With DFT (LDA), we obtain for RbSnInBr4Cl2 (C2) (-0.8% biaxial strain in the (001) plane) a strain energy of 0.320 meV/atom and a mean biaxial stress (tension positive) of -0.181 GPa.
Calculations on Cr4BC (I422) (+0.8% biaxial strain in the (001) plane) with MACE-MPA-0 (machine-learned potential) yield a strain energy of 2.457 meV/atom and a mean biaxial stress (tension positive) of 5.467 GPa.
With rigid-ion Morse (force field), we obtain for ZrGeO4 (I41/a) (+3% biaxial strain in the (001) plane) a strain energy of 32.45 meV/atom and a mean biaxial stress (tension positive) of 15.34 GPa.
Calculations on tetragonal Nb4Ir4Ga2BiSb (I-4, No. 82) (+6.75% [110]/[001] shear strain) with DFT-r2SCAN yield a strain energy of 22.11 meV/atom and a shear stress τ of 5.419 GPa.
With PET-OMAD-S (machine-learned potential), we obtain for Mg2Si (Fm-3m) (-1.2% uniaxial strain along [001]) a strain energy of 0.955 meV/atom and a uniaxial stress (tension positive) of -1.207 GPa.
With PET-OMAD-S (machine-learned potential), we obtain for rhombohedral MgCd2ZnTe4 (R3m, No. 160) (biaxially strained by -1.5% in the (0001) plane) a strain energy of 3.355 meV/atom and a mean biaxial stress (tension positive) of -1.113 GPa.
Calculations on trigonal Ti3MoAl2 (P-3m1, No. 164) (uniaxial strain ε = -1.5% along [0001]) with MS-B86bl yield a strain energy of 3.593 meV/atom.
Calculations on rhombohedral AlBP2 (R3m, No. 160) (uniaxial strain ε = +1% along [0001]) with DFT-PBEsol yield a strain energy of 1.260 meV/atom and a uniaxial stress (tension positive) of 2.569 GPa.
Calculations on GeSi2C2Sn (P3m1) (+3.6% shear strain between [1-100] and [11-20]) with PET-MAD-S 1.6 (machine-learned potential) yield a strain energy of 4.470 meV/atom and a shear stress τ of 2.604 GPa.
With PET-MAD-S 1.6+D3(BJ) (machine-learned potential), we obtain for trigonal MgZnSe2 (P3m1, No. 156) (uniaxial strain ε = +3% along [0001]) a strain energy of 5.858 meV/atom and a uniaxial stress (tension positive) of 2.576 GPa.
With r²SCAN+D3(BJ)-ATM, we obtain for monoclinic IrN2 (iridium pernitride) (P21/c, No. 14) (biaxially strained by +1.2% in the (010) plane) a strain energy of 7.441 meV/atom and a mean biaxial stress (tension positive) of 10.61 GPa.
With PET-OMAD-S (machine-learned potential), we obtain for tetragonal ScAuIn5 (P4/mmm, No. 123) (uniaxial strain ε = -1% along [001]) a strain energy of 0.190 meV/atom and a uniaxial stress (tension positive) of -0.267 GPa.
With PET-MAD-S 1.6 (machine-learned potential), we obtain for rhombohedral ScZrP2 (R-3m, No. 166) (uniaxial strain ε = -2.4% along [0001]) a strain energy of 4.200 meV/atom and a uniaxial stress (tension positive) of -2.890 GPa.
Calculations on In4P3Sb (Amm2) (+0.75% biaxial strain in the (100) plane) with DFT (LDA) yield a strain energy of 1.155 meV/atom and a mean biaxial stress (tension positive) of 0.904 GPa.
Calculations on rhombohedral Hg5SSeTe3 (R3m, No. 160) (uniaxial strain ε = +1% along [0001]) with Stillinger-Weber (force field) yield a strain energy of 0.504 meV/atom and a uniaxial stress (tension positive) of 0.529 GPa.
With DFT-HSE06, we obtain for MoSi2-type Au2Al (biaxially strained by +3% in the (110) plane) (remark: doubtful) a strain energy of 10.03 meV/atom.
With PET-MAD-S 1.6 (machine-learned potential), we obtain for fluorite cadmium fluoride (uniaxial strain ε = -1.5% along [111]) a strain energy of 0.701 meV/atom and a uniaxial stress (tension positive) of -1.167 GPa.
Calculations on Si (Ia-3) (+1% biaxial strain in the (111) plane) with HSEsol yield a strain energy of 2.306 meV/atom and a mean biaxial stress (tension positive) of 2.123 GPa.
With CHGNet 0.3.0+D3(BJ) (machine-learned potential), we obtain for monoclinic In3AlP3As (Cm, No. 8) (biaxially strained by +2.4% in the (010) plane) a strain energy of 3.273 meV/atom and a mean biaxial stress (tension positive) of 0.985 GPa.
Calculations on monoclinic Ba2Rh2Si3Ge3 (C2, No. 5) (uniaxial strain ε = -2.25% along [001]) with PET-OMAD-S (machine-learned potential) yield a strain energy of 3.524 meV/atom and a uniaxial stress (tension positive) of -2.584 GPa.
With PET-MAD-S 1.6 (machine-learned potential), we obtain for orthorhombic Ta3W13 (Amm2, No. 38) (uniaxially strained by +2% along [010], zero transverse strain) a strain energy of 7.215 meV/atom and a uniaxial stress (tension positive) of 6.945 GPa.
Calculations on monoclinic Cs2CaCd2S4 (C2/m, No. 12) (uniaxial strain ε = +1.2% along [100]) with MACE-MPA-0 (machine-learned potential) yield a strain energy of 0.470 meV/atom and a uniaxial stress (tension positive) of 0.406 GPa.
Calculations on LaHgSbS (R-3m) (-3.6% biaxial strain in the (0001) plane) with PET-OMat-S+D3(BJ) (machine-learned potential) yield a strain energy of 27.95 meV/atom and a mean biaxial stress (tension positive) of -4.504 GPa.
Calculations on Cu2GeTe3 (Imm2) (+2% biaxial strain in the (010) plane) with PET-MAD-S 1.6 (machine-learned potential) yield a strain energy of 6.496 meV/atom and a mean biaxial stress (tension positive) of 1.895 GPa.
Calculations on tetragonal Cu2ZnHfS4 (I-42m, No. 121) (+1.6% biaxial strain parallel to (001), zero out-of-plane strain) with DFT-PBEsol yield a strain energy of 5.543 meV/atom and a mean biaxial stress (tension positive) of 2.790 GPa.
Calculations on rhombohedral Sr6Ca2N4Se (R3m, No. 160) (biaxially strained by +1.6% in the (0001) plane) with DFT-PBEsol yield a strain energy of 3.030 meV/atom and a mean biaxial stress (tension positive) of 1.140 GPa.
With PET-OMat-S (machine-learned potential), we obtain for GaAlN2 (R3m) (+1% biaxial strain in the (10-10) plane) a strain energy of 2.650 meV/atom and a mean biaxial stress (tension positive) of 3.756 GPa.
Calculations on tetragonal CdZnSe2 (P-4m2, No. 115) (+2% biaxial strain parallel to (001), zero out-of-plane strain) with DFT (LDA) yield a strain energy of 7.970 meV/atom and a mean biaxial stress (tension positive) of 2.517 GPa.
With DFT-r2SCAN, we obtain for monoclinic Ba2Sr4N3H3 (C2/m, No. 12) (biaxially strained by +1.5% in the (010) plane) a strain energy of 2.228 meV/atom and a mean biaxial stress (tension positive) of 1.129 GPa.
With GAM, we obtain for PbSnSSe (P2/m) (-0.5% uniaxial strain along [100]) a strain energy of 0.153 meV/atom and a uniaxial stress (tension positive) of -0.292 GPa.
With AM05, we obtain for zinc-blende mercury selenide (+2.4% [110]/[001] shear strain) a strain energy of 1.039 meV/atom and a shear stress τ of 0.480 GPa.
With DFT-r2SCAN, we obtain for tetragonal Ga2MoWO8F2 (P-4m2, No. 115) (uniaxial strain ε = +1.6% along [100]) a strain energy of 1.950 meV/atom and a uniaxial stress (tension positive) of 2.993 GPa.